| compound | symmetry | functional | result |
|---|---|---|---|
| NdLi₇C₂ | P4/mmm | r²SCAN+rVV10 | unit cell volume 205.0 Å³; number of atoms in the cell 10 |
| Zn₇S₆Se | R3m | DFT-PBE | cell volume (hexagonal axes) 867.5 Å³; number of formula units Z 3 |
| Sn₅Te₄ | P-3m1 | r²SCAN+rVV10 | volume of the conventional unit cell 843.8 Å³; number of formula units Z 3 |
| Al₃RbCs₂F₁₂ | R-3m | DFT (r2SCAN) | conventional cell volume (hexagonal axes, 54 atoms) 826.2 Å³ |
| hexagonal GaTe | P63/mmc | r²SCAN+rVV10 | unit-cell volume 243.4 Å³; number of atoms in the cell 8 |
| Sn₅PbSe₆ | C2/m | hybrid DFT (HSE06) | cell volume V (Z = 2) 661.8 Å³ |
| Ni₄PdIrZr₂Si₈ | Pm | DFT-PBEsol | volume of the conventional unit cell 223.8 Å³; number of atoms in the cell 16 |
| TiRuP | P-62m | DFT (r2SCAN) | unit cell volume (9 atoms) 122.9 Å³ |
| Ti6Mn5Ga | Immm | DFT (r2SCAN) | unit cell volume 349.7 Å³; number of formula units Z 2; volume per atom 14.57 Å³ |
| U₄Li₃O₁₂ | R3 | DFT (r2SCAN) | volume of the conventional unit cell (hexagonal axes, 57 atoms) 763.8 Å³ |
| Ag3Ga2P3 | P63 | r²SCAN+rVV10 | volume of the unit cell (48 atoms) 938.4 Å³ |
| Be10O7N2 | P3m1 | DFT (r2SCAN) | volume of the conventional unit cell 130.5 Å³; number of formula units Z 1 |
| SnSiP | P-3m1 | optB86b-vdW | cell volume V 269.2 Å³; number of formula units Z 4 |
| GaAl3As2P2 | P3m1 | DFT (LDA) | unit-cell volume 169.5 Å³; number of atoms in the cell 8 |
| HgAuZr₂ | Fmmm | DFT (r2SCAN) | unit cell volume (Z = 4) 324.9 Å³; volume per atom 20.30 Å³ |
| PtIrNbTi | Pmmm | DFT (r2SCAN) | volume of the unit cell 62.12 Å³; number of formula units Z 1 |